Calculated properties

Nb3Ru6In2Ga (No. 71) by optPBE-vdW => unit-cell volume 381.3 Å³, number of atoms in the cell 24
rock-salt NbC (Fm-3m) by r2SCAN => unit cell volume 91.60 Å³, number of formula units Z 4
LiNi2Si2 (No. 139) by r2SCAN => unit cell volume 133.8 Å³, number of atoms in the cell 10, volume per atom 13.38 Å³
Ba3Zn4Ge2 (No. 12) by PBEsol => cell volume (18 atoms) 482.1 Å³, volume per atom 26.79 Å³
InGaAl4N2P4 (No. 8) by PBEsol => unit cell volume 417.9 Å³, number of formula units Z 2
LiCu2Sn (No. 194) by r2SCAN => unit cell volume 120.2 Å³, number of formula units Z 2, volume per atom 15.03 Å³
BaRh3Sn2 (No. 191) by SevenNet-0 (machine-learned potential) => unit cell volume 129.1 Å³, number of atoms in the cell 6
MgZnO2 (No. 156) by rigid-ion Morse (force field) => volume of the conventional unit cell 142.1 Å³, number of formula units Z 3, volume per atom 11.84 Å³
Sr2RuRhFe2Si4 (No. 21) by PBEsol => unit cell volume (Z = 2) 338.5 Å³, volume per atom 16.92 Å³
Li4CaSb2 (No. 166) by r2SCAN+rVV10 => unit cell volume (hexagonal axes, Z = 3) 454.0 Å³
TiCo6Ge6 (No. 191) by PBEsol => unit cell volume (Z = 1) 162.1 Å³
cubic BaTiO3 (Pm-3m) by LAK => unit cell volume (5 atoms) 66.11 Å³
Ti8Mo4CN3 (No. 164) by PBEsol => volume of the unit cell 205.6 Å³, number of formula units Z 1
Ca2ThMn4Si4 (No. 71) by r2SCAN => cell volume V (Z = 2) 416.7 Å³
Pd5AlGe (No. 123) by MACE-MPA-0 (machine-learned potential) => cell volume V (Z = 1) 109.3 Å³, volume per atom 15.61 Å³
MnFeSi (No. 164) by r2SCAN => conventional cell volume (6 atoms) 71.28 Å³
Co2SbAsS2 (No. 4) by MS1 => volume of the conventional unit cell (Z = 2) 185.7 Å³
SnO2 (No. 15) by PBE => cell volume (24 atoms) 406.3 Å³
chalcopyrite AgFeSe2 (I-42d) by PBE0 => volume of the unit cell 393.9 Å³, number of atoms in the cell 16
ZrTiSe2Te2 (No. 164) by rev-vdW-DF2 => unit cell volume 311.5 Å³, number of formula units Z 2
Pd2AgCu (No. 225) by PET-OMat-S (machine-learned potential) => conventional cell volume 242.9 Å³, number of formula units Z 4
Ga2S2Te (No. 9) by PBEsol => unit cell volume (Z = 4) 502.9 Å³
Cs2GeCl6 (No. 225) by r2SCAN+rVV10 => conventional cell volume (36 atoms) 1045 Å³
TiS (No. 187) by MACE-MPA-0 (machine-learned potential) => conventional cell volume 29.93 Å³, number of formula units Z 1